Calculated properties

| Formula | Space group | System | Method | Remark | Result |
|---|---|---|---|---|---|
| CsScTe3O8 | P-1 | - | r²SCAN | - | nearest neighbours (Te–O) 1.86 Å; nearest neighbours (Sc–O) 2.09 Å; nearest neighbours (Cs–O) 3.04 Å |
| In5N2P2Sb | R3m | at 2 GPa | PBEsol+D3 | - | theoretical band gap 0.00 eV |
| WP4O12 | C2/c | - | r2SCAN+U | - | energy of formation -2.25 eV/atom |
| ZnSnSe3 | R-3 | - | PBEsol | without LO-TO splitting | top optical phonon 242 cm-1 |
| Tb3YS6 | R-3 | - | r2SCAN+rVV10 | 4f levels left out | energy above hull 55 meV/atom; density 4.90 g/cm³ |
| PuTiO3Cl | C2/m | - | r2SCAN+U | - | mean Bader basin volume (Pu) 18.9 Å³; mean Bader basin volume (Ti) 7.0 Å³; mean Bader basin volume (O) 13.9 Å³; mean Bader basin volume (Cl) 27.9 Å³ |
| CaCuP4O12 | C2/c | at 300 K | r²SCAN | - | median free path (heat carriers) 12 nm; median speed (heat carriers) 2.8 km/s |
| VNi4Pt | P2_1/m | - | r2SCAN + spin-orbit coupling | - | orbital moments (spins along b, V) -0.003 μB |